First-principles data

Calculations on Ti3Co3Ge2Si (P-6) with SevenNet-0 (machine-learned potential) yield a cell volume V of 122.0 Å³, a number of formula units Z of 1 and a volume per atom of 13.55 Å³. Calculations on AlZr4Si (I422, No. 97) with DFT-r2SCAN yield a unit-cell volume (Z = 2) of 242.0 Å³. With DFT-r2SCAN, we obtain for ZnSmPO (R-3m, No. 166) a unit-cell volume (hexagonal axes) of 414.0 Å³ and a number of atoms in the cell of 24. Calculations on CuFeCa2O4 (Cmmm, No. 65) with DFT-r2SCAN yield a conventional cell volume of 191.8 Å³, a number of atoms in the cell of 16 and a volume per atom of 11.99 Å³. With DFT-r2SCAN, we obtain for Al3GaN2P2 (Cmm2) a unit cell volume of 239.6 Å³ and a number of formula units Z of 2. Calculations on epsilon-iron monosilicide (P2_13, No. 198) with DFT-PBEsol yield a cell volume of 85.52 Å³ and a number of formula units Z of 4. With DFT-r2SCAN, we obtain for Ni2Pt2Al (C2/m) a volume of the conventional unit cell (Z = 2) of 130.0 Å³. Calculations on LiFrPo (P4/nmm, No. 129) with DFT-HSE06 yield a unit-cell volume (6 atoms) of 235.1 Å³. With rev-vdW-DF2, we obtain for Os2O2BrCl3 (C2) a volume of the conventional unit cell of 306.4 Å³ and a number of formula units Z of 2. With DFT-r2SCAN, we obtain for Mo2V (I4/mmm, No. 139) a volume of the conventional unit cell (Z = 2) of 88.56 Å³ and a volume per atom of 14.76 Å³. Calculations on Hf4SiC2 (Cmcm) with r2SCAN+rVV10 yield a cell volume (Z = 4) of 428.7 Å³ and a volume per atom of 15.31 Å³. Calculations on CuCo2Ca2 (Immm, No. 71) with DFT-r2SCAN (remark: doubtful: the cell isn't fully relaxed) yield a unit cell volume (Z = 2) of 191.8 Å³ and a volume per atom of 19.18 Å³.